DFT results

r²SCAN predicts that InGa4Sb5 in Cm has a cell volume of 601.4 Å³ and a number of atoms in the cell of 20.
rVV10 gives Mo3VTe8 in Pmm2 a volume of the unit cell (12 atoms) of 317.2 Å³ and a volume per atom of 26.43 Å³.
GGA-PBEsol gives MgCuSSe in R3m a conventional cell volume (hexagonal axes, Z = 6) of 506.0 Å³ and a volume per atom of 21.08 Å³.
r²SCAN+rVV10 gives TiTa3N6 in P2_1/c a cell volume (Z = 2) of 213.6 Å³ and a volume per atom of 10.68 Å³.
r²SCAN predicts that CoW23N48 in C2 has a unit cell volume (144 atoms) of 2945 Å³.
PBE+D3(BJ) gives zinc germanium nitride (ZnGeN2) in R-3m a conventional cell volume (hexagonal axes, 12 atoms) of 116.5 Å³.
HSE predicts that Y3CoNi2 in P4/mmm has a unit cell volume of 121.6 Å³, a number of atoms in the cell of 6 and a volume per atom of 20.26 Å³.
r²SCAN+U gives In3VO6 in R-3 a cell volume V (hexagonal axes) of 744.0 Å³ and a number of formula units Z of 6.
optPBE-vdW predicts that AgCu3Au3In in P-6m2 has a unit-cell volume of 133.6 Å³ and a number of formula units Z of 1.
r²SCAN gives Mg3Ir in P6_3/mmc a volume of the conventional unit cell of 146.7 Å³ and a number of atoms in the cell of 8.
r²SCAN+rVV10 gives La3Pt2Ge2 in Immm a volume of the conventional unit cell of 351.4 Å³ and a number of formula units Z of 2.
r²SCAN gives PdZr2S4 in Cm a volume of the conventional unit cell (Z = 2) of 297.5 Å³ and a volume per atom of 21.25 Å³.